Simulation summary

MgGeP2 (I-42d), holes by PBEsol on HSE06 bands + spin-orbit coupling -> conductivity effective mass along a at 300 K 0.60 mₑ, transport effective mass in the c direction at 300 K 0.33 mₑ